We ran DFT-LDA on aluminum niobate (AlNbO4) (F-43m, cubic) and found that its unit-cell volume (24 atoms) is 551.1 Å³.